Calculated properties

According to r2SCAN+U+rVV10, monoclinic Mn2VO9 (P2_1) has a largest spin moment within a sphere of 0.75 μB and a best other order less best altermagnet of -30 meV per magnetic atom. At the r2SCAN meta-GGA level, YNb2Fe2 (I4/mmm) shows a largest spin moment within a sphere of 1.49 μB. According to r2SCAN meta-GGA, monoclinic Ag2Mn2GeS6 (C2/m) has a largest spin moment within a sphere of 3.66 μB. At the r2SCAN+U level, monoclinic Cu2VO3(AsO4) (Cm) shows a largest spin moment within a sphere of 0.73 μB and a best other order less best altermagnet of -0.8 meV per magnetic atom.